Computed values

r2SCAN meta-GGA gives TcRu3 (P63/mmc, #194) an imaginary part of the interband dielectric function at 3 eV of 37 and an imaginary part of the interband dielectric function at 5 eV of 9.7.